Calculated properties

Compound, Space group, Theory, Remark, Result
B2 Ca1 Ru2, I4/mmm, r²SCAN, -, reflectivity (450 nm) 37 %; reflectivity (550 nm) 37 %; reflectivity (633 nm) 39 %; reflectivity (650 nm) 40 %
Ba2 Co1 I6, C2/m, r²SCAN+rVV10, without LO-TO splitting, highest phonon wavenumber at q = 0 (without LO–TO splitting) 224 cm^-1